DFT results

- Y5CoBi2 (Pnma): r2SCAN+rVV10 E_hull 0.0 meV per atom, cohesive energy 4.62 eV per atom, density of states at the Fermi level 0.50 per eV per atom, band-structure Sommerfeld coefficient γ_band 9.44 mJ/(mol K²), volumetric mass density 7.00 g cm⁻³, formation energy E_f calculated with spin–orbit coupling (SOC) -0.627 eV per atom
- La4Ge2Bi (I-42d): r2SCAN E_hull 21 meV per atom, cohesive energy 4.69 eV per atom, density of states at the Fermi level 0.66 per eV per atom, band-structure Sommerfeld coefficient γ_band 10.92 mJ/(mol K²), volumetric mass density 6.89 g cm⁻³, formation energy E_f calculated with spin–orbit coupling (SOC) -1.008 eV per atom
- CaNiCuP2 (I-4m2): r2SCAN E_hull 8 meV per atom, cohesive energy 4.27 eV per atom, density of states at the Fermi level 0.25 per eV per atom, band-structure Sommerfeld coefficient γ_band 2.90 mJ/(mol K²), volumetric mass density 5.09 g cm⁻³
- Ni2FeTe3 (P21/m): r2SCAN+rVV10 E_hull 54 meV per atom, cohesive energy 3.86 eV per atom, density of states at the Fermi level 0.55 per eV per atom, band-structure Sommerfeld coefficient γ_band 7.80 mJ/(mol K²), volumetric mass density 7.26 g cm⁻³, formation energy E_f calculated with spin–orbit coupling (SOC) -0.143 eV per atom
- NaCl-type plutonium monobismuthide (PuBi): r2SCAN+rVV10 E_hull 0.0 meV per atom, cohesive energy 3.84 eV per atom, density of states at the Fermi level 0.50 per eV per atom, band-structure Sommerfeld coefficient γ_band 2.36 mJ/(mol K²), volumetric mass density 11.21 g cm⁻³, formation energy E_f calculated with spin–orbit coupling (SOC) -0.686 eV per atom [expt.: density = 11.62 g/cm³ (NaCl type, X-ray density, X-ray diffraction), formation enthalpy = -0.60631 eV/atom (298 K)]
- Ag2BiMnS4 (Pmn2_1): r2SCAN E_hull 89 meV per atom, cohesive energy 3.27 eV per atom, density of states at the Fermi level 0.30 per eV per atom, band-structure Sommerfeld coefficient γ_band 5.60 mJ/(mol K²), volumetric mass density 5.20 g cm⁻³, formation energy E_f calculated with spin–orbit coupling (SOC) -0.349 eV per atom
- Sr2La4Sb3N2 (I4/mmm): r2SCAN+rVV10 E_hull 53 meV per atom, cohesive energy 4.94 eV per atom, density of states at the Fermi level 0.26 per eV per atom, band-structure Sommerfeld coefficient γ_band 6.8 mJ/(mol K²), volumetric mass density 5.75 g cm⁻³, formation energy E_f calculated with spin–orbit coupling (SOC) -1.417 eV per atom
- Ce2S3F (Ibam): r2SCAN E_hull 83 meV per atom, cohesive energy 5.58 eV per atom, density of states at the Fermi level 1.65 per eV per atom, band-structure Sommerfeld coefficient γ_band 23.34 mJ/(mol K²), volumetric mass density 4.63 g cm⁻³
- Zr6In2C (P4/mmm): r2SCAN E_hull 39 meV per atom, cohesive energy 5.65 eV per atom, density of states at the Fermi level 0.75 per eV per atom, band-structure Sommerfeld coefficient γ_band 15.93 mJ/(mol K²), volumetric mass density 7.07 g cm⁻³
- Ta5Mn4Ni (P4/mmm): r2SCAN E_hull 60 meV per atom, cohesive energy 5.84 eV per atom, density of states at the Fermi level 0.49 per eV per atom, band-structure Sommerfeld coefficient γ_band 11.6 mJ/(mol K²), volumetric mass density 13.88 g cm⁻³, formation energy E_f calculated with spin–orbit coupling (SOC) -0.119 eV per atom
- HfTaNiP (P2_1/m): r2SCAN E_hull 50 meV per atom, cohesive energy 6.47 eV per atom, density of states at the Fermi level 0.60 per eV per atom, band-structure Sommerfeld coefficient γ_band 5.64 mJ/(mol K²), volumetric mass density 12.34 g cm⁻³, formation energy E_f calculated with spin–orbit coupling (SOC) -0.883 eV per atom
- RhO(PO4) (C2/c): r2SCAN E_hull 91 meV per atom, cohesive energy 4.71 eV per atom, density of states at the Fermi level 0.28 per eV per atom, band-structure Sommerfeld coefficient γ_band 4.69 mJ/(mol K²), volumetric mass density 4.31 g cm⁻³
- V6CoAl (Pm-3): r2SCAN E_hull 62 meV per atom, cohesive energy 4.70 eV per atom, density of states at the Fermi level 1.06 per eV per atom, band-structure Sommerfeld coefficient γ_band 19.92 mJ/(mol K²), volumetric mass density 6.30 g cm⁻³
- Zr5ZnAl4 (P4/mmm): r2SCAN E_hull 75 meV per atom, cohesive energy 4.87 eV per atom, density of states at the Fermi level 0.76 per eV per atom, band-structure Sommerfeld coefficient γ_band 17.9 mJ/(mol K²), volumetric mass density 5.49 g cm⁻³
- CaPd3O4 (Pm-3n): r2SCAN E_hull 0.0 meV per atom, cohesive energy 4.57 eV per atom, density of states at the Fermi level 0.13 per eV per atom, band-structure Sommerfeld coefficient γ_band 2.40 mJ/(mol K²), volumetric mass density 7.35 g cm⁻³
- GdRuRhGe2 (I-4m2): r2SCAN E_hull 0.0 meV per atom, cohesive energy 5.54 eV per atom, density of states at the Fermi level 0.33 per eV per atom, band-structure Sommerfeld coefficient γ_band 3.90 mJ/(mol K²), volumetric mass density 9.50 g cm⁻³
- CrRhPt (C2/m): r2SCAN E_hull 33 meV per atom, cohesive energy 5.15 eV per atom, density of states at the Fermi level 0.64 per eV per atom, band-structure Sommerfeld coefficient γ_band 4.56 mJ/(mol K²), volumetric mass density 13.87 g cm⁻³, formation energy E_f calculated with spin–orbit coupling (SOC) -0.278 eV per atom
- Hf4AuZn (P4/mmm): r2SCAN E_hull 0.0 meV per atom, cohesive energy 5.39 eV per atom, density of states at the Fermi level 0.55 per eV per atom, band-structure Sommerfeld coefficient γ_band 7.68 mJ/(mol K²), volumetric mass density 13.59 g cm⁻³, formation energy E_f calculated with spin–orbit coupling (SOC) -0.345 eV per atom
- Sc4P2Se (R-3m): r2SCAN E_hull 71 meV per atom, cohesive energy 5.13 eV per atom, density of states at the Fermi level 0.48 per eV per atom, band-structure Sommerfeld coefficient γ_band 7.98 mJ/(mol K²), volumetric mass density 3.65 g cm⁻³
- TaMn2Pd8 (C2/m): r2SCAN E_hull 60 meV per atom, cohesive energy 4.71 eV per atom, density of states at the Fermi level 0.48 per eV per atom, band-structure Sommerfeld coefficient γ_band 12.5 mJ/(mol K²), volumetric mass density 11.47 g cm⁻³, formation energy E_f calculated with spin–orbit coupling (SOC) -0.415 eV per atom
- SrHgCd (P-6m2): r2SCAN E_hull 8 meV per atom, cohesive energy 1.58 eV per atom, density of states at the Fermi level 0.62 per eV per atom, band-structure Sommerfeld coefficient γ_band 4.41 mJ/(mol K²), volumetric mass density 7.65 g cm⁻³, formation energy E_f calculated with spin–orbit coupling (SOC) -0.513 eV per atom
- Rb3ZnO3 (C2/m): r2SCAN E_hull 64 meV per atom, cohesive energy 3.03 eV per atom, density of states at the Fermi level 0.29 per eV per atom, band-structure Sommerfeld coefficient γ_band 4.83 mJ/(mol K²), volumetric mass density 4.37 g cm⁻³
- CaLaMg2Co (P4/mmm): r2SCAN E_hull 122 meV per atom, cohesive energy 2.82 eV per atom, density of states at the Fermi level 0.54 per eV per atom, band-structure Sommerfeld coefficient γ_band 6.35 mJ/(mol K²), volumetric mass density 3.49 g cm⁻³
- Ca2FeAgN (P4/mmm): r2SCAN E_hull 64 meV per atom, cohesive energy 3.81 eV per atom, density of states at the Fermi level 0.77 per eV per atom, band-structure Sommerfeld coefficient γ_band 9.10 mJ/(mol K²), volumetric mass density 4.56 g cm⁻³